formula, space group, case, functional, remark, E_f [eV]
CuNb₃Ru₄, I4/mmm, "neutral Vac_Nb (8-fold site), 32-atom supercell, referenced to the pure elements", GAM, doubtful: it includes the strain energy of another functional's geometry, 3.88
CuLa₃O₆, Cmc2₁, "neutral Laᵢ, 40-atom supercell, referenced to the pure elements", BEEF-vdW, doubtful: it includes the strain energy of another functional's geometry, -5.22
As₃Nb₄P₃Ta₂, C2, "neutral P_Nb (site 3 of 3), 36-atom supercell, referenced to the pure elements", r2SCAN+rVV10, doubtful: it includes the strain energy of another functional's geometry, 4.14
S₃Se₅TaW₃, Pm, "neutral Vac_W (next to 1 S and 5 Se), 24-atom supercell, referenced to the pure elements", r2SCAN+D3(BJ), -, 4.89
AlAsC₂Nb₄, P6̄m2, "neutral As_Nb (site 2 of 2), 32-atom supercell, referenced to the pure elements", DFT-LDA, doubtful: it includes the strain energy of another functional's geometry, 4.03
S₉Sb₈Se₃, P1̄, "neutral Vac_Se, under Se-rich conditions, 2i site with fractional coordinates 0.02, 0.2, 0.78", r2SCAN+rVV10, -, 1.59
Cr3Si-type Nb₃Si, -, "neutral Vac_Nb, Nb-rich conditions", r2SCAN meta-GGA, -, 1.95
Al₂Ni₂PtRu, P4mm, "neutral Pt_Al (8-fold site), 24-atom supercell, referenced to the pure elements", DFT (PBEsol), -, 0.87
Al₃As₄In₃Sb₂, Cm, "neutral Vac_As (site 4 of 4), 36-atom supercell, referenced to the pure elements", DFT (PBEsol), doubtful, 2.25
Cu₂Nb, P6₃/mmc, "neutral Vac_Cu (site 1 of 2), supercell size: 36 atoms, chemical potential limit: Cu-rich", DFT-LDA, doubtful: it includes the strain energy of another functional's geometry, 2.02
Li2PdTeO6, R3, "neutral Te interstitial, 40-atom cell, from the pure elements", DFT-LDA, doubtful: it includes the strain energy of another functional's geometry, 1.24
Fe₂MnTi₃, P4/mmm, "neutral Vac_Ti (next to 8 Fe), 24-atom supercell, referenced to the pure elements", r2SCAN meta-GGA, doubtful, 4.02
Ga₂O₇Ti₂, P2₁/c, "neutral Ga_Ti, 44-atom supercell, referenced to the pure elements", MACE-MPA-0 (machine-learned potential), -, 4.70
Al₄CoIrNi₂, I4mm, "neutral Vac_Ni (14-fold site), 32-atom supercell, referenced to the pure elements", DFT-LDA, doubtful: it includes the strain energy of another functional's geometry, 1.44
SrYAgSe3, P21/m, "neutral Sr vacancy, 24-atom cell, from the pure elements", SevenNet-0 (machine-learned potential), -, 4.62
Br₆Hg₂KNa, R3̄, "neutral Vac_Hg, 40-atom supercell, referenced to the pure elements", MS2, doubtful: it includes the strain energy of another functional's geometry, 2.81
CrCuGeS₄, C2/m, "neutral Ge_S (next to 1 Cr, 1 Cu and 2 Ge), 28-atom supercell, referenced to the pure elements", r2SCAN+rVV10, -, 2.84
Bi₄InSe₇, P3̄m1, "neutral Vac_Bi (site 2 of 2), 36-atom supercell, referenced to the pure elements", r2SCAN+D3(BJ), -, 2.67
Co₃Ge₂Sn, P6/mmm, "neutral Vac_Sn, 36-atom supercell, referenced to the pure elements", r2SCAN meta-GGA, -, 2.84
Br₂HfI₂, P2/c, "neutral Vac_Hf, 30-atom supercell, referenced to the pure elements", HSE06+D3(BJ), doubtful: it includes the strain energy of another functional's geometry, 8.01
MgZn2O3, Pmn21, "neutral Mg vacancy, 48-atom cell, from the pure elements", r2SCAN meta-GGA, -, 8.82
trirutile Fe₂O₆Te, -, "neutral Vac_O, Wyckoff 8j, x = 0.31, y = 0.31, z = 0.34, oxygen-rich growth", r2SCAN+U, -, 2.90
VPtS4, C2/m, "neutral Pt vacancy, 36-atom cell, from the pure elements", r2SCAN+D3(BJ), -, 3.64
B₂IrV₂, Pnnm, "neutral Va_B, Wyckoff position 4g (0.38, 0.27, 0), B-rich limit", r2SCAN meta-GGA, -, 1.69